Calculated properties

* TaFe2Pt in I-4m2: r2SCAN meta-GGA interband ε_2 at 3 eV 23, interband ε_2 at 5 eV 11
* ZrRhB4 in Pbam: r2SCAN meta-GGA interband ε_2 at 3 eV 14, interband ε_2 at 5 eV 9.1
* ErPt3Al5 in Pnma: r2SCAN meta-GGA interband ε_2 at 3 eV 11, interband ε_2 at 5 eV 8.0
* Ca4Au3 in R-3m: r2SCAN meta-GGA interband ε_2 at 0.5 eV 78, interband ε_2 at 0.75 eV 64, interband ε_2 at 1 eV 43, interband ε_2 at 1.25 eV 22, interband ε_2 at 1.5 eV 13, interband ε_2 at 2 eV 5.1
* CsCl-type PrZn: r2SCAN meta-GGA interband ε_2 at 3 eV 12, interband ε_2 at 5 eV 4.6
* AgGa6Al12 in R-3: r2SCAN meta-GGA interband ε_2 at 0.5 eV 307, interband ε_2 at 0.75 eV 185, interband ε_2 at 1 eV 115, interband ε_2 at 1.25 eV 77, interband ε_2 at 1.5 eV 52, interband ε_2 at 2 eV 25
* Y8Ge3SeS4 in R-3m: r2SCAN meta-GGA interband ε_2 at 3 eV 7.8, interband ε_2 at 5 eV 6.5
* AgScTe2O8 in Cmmm: r2SCAN meta-GGA interband ε_2 at 0.5 eV 0.66, interband ε_2 at 0.75 eV 0.81, interband ε_2 at 1 eV 2.2, interband ε_2 at 1.25 eV 3.4, interband ε_2 at 1.5 eV 3.1, interband ε_2 at 2 eV 2.2
* RhPt in R-3m: r2SCAN meta-GGA interband ε_2 at 3 eV 13, interband ε_2 at 5 eV 3.9
* Th5Pb3 in P63/mcm: r2SCAN meta-GGA interband ε_2 at 0.5 eV 46, interband ε_2 at 0.75 eV 38, interband ε_2 at 1 eV 39, interband ε_2 at 1.25 eV 33, interband ε_2 at 1.5 eV 28, interband ε_2 at 2 eV 23
* LiScPtIn in F-43m: r2SCAN meta-GGA interband ε_2 at 3 eV 14, interband ε_2 at 5 eV 10
* Sc4Pd4Pt5 in I4/m: r2SCAN meta-GGA interband ε_2 at 0.5 eV 64, interband ε_2 at 0.75 eV 43, interband ε_2 at 1 eV 32, interband ε_2 at 1.25 eV 25, interband ε_2 at 1.5 eV 25, interband ε_2 at 2 eV 21
* SrCaIr2Si2 in P4mm: r2SCAN meta-GGA interband ε_2 at 0.5 eV 18, interband ε_2 at 0.75 eV 11, interband ε_2 at 1 eV 11, interband ε_2 at 1.25 eV 13, interband ε_2 at 1.5 eV 13, interband ε_2 at 2 eV 12
* Y2Rh5Zn5 in Pmmm: r2SCAN meta-GGA interband ε_2 at 0.5 eV 68, interband ε_2 at 0.75 eV 53, interband ε_2 at 1 eV 40, interband ε_2 at 1.25 eV 34, interband ε_2 at 1.5 eV 26, interband ε_2 at 2 eV 18
* LaZrCu10 in Pmmm: r2SCAN meta-GGA interband ε_2 at 0.5 eV 97, interband ε_2 at 0.75 eV 64, interband ε_2 at 1 eV 40, interband ε_2 at 1.25 eV 27, interband ε_2 at 1.5 eV 17, interband ε_2 at 2 eV 13
* Sr3Pt4Zn4 in Immm: r2SCAN meta-GGA interband ε_2 at 0.5 eV 60, interband ε_2 at 0.75 eV 34, interband ε_2 at 1 eV 25, interband ε_2 at 1.25 eV 20, interband ε_2 at 1.5 eV 17, interband ε_2 at 2 eV 16
* SrIr6Si4 in P-6m2: r2SCAN meta-GGA interband ε_2 at 3 eV 15, interband ε_2 at 5 eV 9.1
* BiInS2 in C2/m: r²SCAN+rVV10 interband ε_2 at 0.5 eV 0.32, interband ε_2 at 0.75 eV 1.4, interband ε_2 at 1 eV 2.3, interband ε_2 at 1.25 eV 1.7, interband ε_2 at 1.5 eV 3.0, interband ε_2 at 2 eV 5.5
* Li2CuAs in P63/mmc: r2SCAN meta-GGA interband ε_2 at 0.5 eV 0.66, interband ε_2 at 0.75 eV 0.13, interband ε_2 at 1 eV 0.18, interband ε_2 at 1.25 eV 0.57, interband ε_2 at 1.5 eV 1.3, interband ε_2 at 2 eV 5.0
* Zr6CoSe2 in P-62m: r2SCAN meta-GGA interband ε_2 at 3 eV 15, interband ε_2 at 5 eV 8.7
* HfNiAl2 in Cmcm: r2SCAN meta-GGA interband ε_2 at 0.5 eV 28, interband ε_2 at 0.75 eV 28, interband ε_2 at 1 eV 26, interband ε_2 at 1.25 eV 34, interband ε_2 at 1.5 eV 31, interband ε_2 at 2 eV 23
* La2SnAs4 in P-4m2: r²SCAN+rVV10 interband ε_2 at 0.5 eV 75, interband ε_2 at 0.75 eV 48, interband ε_2 at 1 eV 18, interband ε_2 at 1.25 eV 13, interband ε_2 at 1.5 eV 9.4, interband ε_2 at 2 eV 7.9
* Rh4Ir3Cu in C2/m: r2SCAN meta-GGA interband ε_2 at 3 eV 16, interband ε_2 at 5 eV 4.7
* Y2Cu2Ga in Immm: r2SCAN meta-GGA interband ε_2 at 0.5 eV 49, interband ε_2 at 0.75 eV 39, interband ε_2 at 1 eV 42, interband ε_2 at 1.25 eV 33, interband ε_2 at 1.5 eV 27, interband ε_2 at 2 eV 15